## Mg<sub>4</sub>Mn<sub>2</sub>GeO<sub>8</sub> in I4/mmm, No. 139, start: HSE06
spin-polarised G₀W₀@HSE06 (with PBEsol+U's spin-orbit coupling added) results
band gap by G0W0 from HSE06 with spin-orbit coupling: 4.30 eV
splitting of the conduction edge between the spins by G0W0 from HSE06 with spin-orbit coupling: 0.00 eV
margin from the conduction edge up to the lowest empty d level by G0W0 from HSE06 with spin-orbit coupling: 2.52 eV